Simulation summary

Ba$_2$AgZn$_3$Ga$_4$ [P$\bar{4}$m2]; r2SCAN meta-GGA; heat of formation -0.35 eV per atom
La3Ru2Pd [P4/mmm]; r2SCAN meta-GGA; B$_0$ 87 GPa
LuCoC$_2$ [Amm2]; r2SCAN meta-GGA; wavelength of the dip in R(λ) 500 nm; reflectance at the dip minimum 34 %
Na$_3$HgF$_6$ [R3], at 16 GPa; optPBE-vdW; mean atomic volume 11.5 Å3/atom
potassium beryllium phosphate (KBePO$_4$) [Pna2$_1$], Al$_\text{Be}$, under the most favorable growth conditions for the defect; r²SCAN with HSE06 band edges; formation energy E$_f$ of the defect with charge +1 for a Fermi level at the top of the valence band -3.43 eV; formation energy E$_f$ of the defect with charge 0 for a Fermi level at the top of the valence band 2.62 eV; formation energy E$_f$ of the defect with charge -1 for a Fermi level at the top of the valence band 7.80 eV
Mo$_2$SnS$_2$Se$_4$ [P3m1]; rVV10; theoretical density 5.657 g/cm³; avg. NN distance r$_{NN}$ 2.594 angstrom; a 3.461 angstrom; cell parameter along the c axis 19.54 angstrom; average of the 6 shortest interatomic distances from the Sn site 2.598 angstrom
MoRhPt$_6$ [C2/m]; r2SCAN meta-GGA; B$_0$ 282 GPa
melt-quenched amorphous La$_{0.56}$Al$_{0.33}$Zr$_{0.11}$O$_x$; r²SCAN+rVV10 (remark: a learned potential made the glass); harmonic phonon specific heat at 500 K 0.471 J/g·K; harmonic phonon specific heat at 600 K 0.486 J/g·K